Pd4Y5Si6 [Immm, no. 71]
functional: DFT (r2SCAN)
calculated electronic band gap: 0.00 eV

TiAg3NaSe4 [P-43m, no. 215]
functional: DFT-LDA
calculated electronic band gap: 1.12 eV

ordered Ga0.5Al0.5P0.75Sb0.25 [R3m, no. 160]
functional: rev-vdW-DF2
calculated electronic band gap: 0.00 eV

PtMn5 [Pmmm, no. 47], on the lattice of Mn5Co
functional: TASK
calculated electronic band gap: 0.00 eV

ZnNaAs [P4/nmm, no. 129]
functional: RS-DDH
calculated electronic band gap: 0.98 eV

Ba4Bi2O [I4mm]
functional: Hartree-Fock
calculated electronic band gap: 5.92 eV

GaHf4V3 [Pmmm, no. 47]
functional: DFT (PBEsol)
calculated electronic band gap: 0.00 eV

C6H16Br6N4O4Re [P-1, no. 2]
functional: r2SCAN+rVV10
calculated electronic band gap: 1.90 eV

ordered Ta1.5Nb0.5Co [Fmm2, no. 42]
functional: DFT (r2SCAN)
calculated electronic band gap: 0.00 eV

Eu2S3O12 [R-3c, no. 167]
functional: hybrid DFT (HSE06)
calculated electronic band gap: 3.08 eV

C17H18N2O [P-1, no. 2]
functional: hybrid DFT (HSE06)
calculated electronic band gap: 3.56 eV

AlGaInN3 [Cm, no. 8], +1.6% biaxial strain in the (010) plane
functional: hybrid DFT (HSE06)
calculated electronic band gap: 2.18 eV